Ta2Ca4O9 (space group No. 165) by DFT (r2SCAN) -> mh* (ab plane) 20 m0